DFT results

With r2SCAN, we obtain for C on N's site next to S on N's site in wurtzite AlN (space group P63mc) a ΔE relative to the closest pair (lowest found, q = 0, d = 4.37 Å) of 0.16 eV.

Calculations on the (11-21) surface of ErPdTl (space group P-62m) (terminated by half a layer of Pd over Tl) with r2SCAN yield a workfunction of 3.95 eV.

Calculations on AgF4Rh (space group C2/c) with r2SCAN + spin-orbit coupling yield a valence-band spin splitting Δ_v of 0.00 meV, a valence-band linear Rashba/Dresselhaus spin-splitting coefficient of 0.00 eV Å, a conduction-band spin splitting of 0.00 meV and a CB spin-splitting coefficient α of 0.00 eV Å.

With r2SCAN+rVV10, we obtain for Cl2Zn (space group P-3m1) a magnetization M of 0.00 μ_B/atom.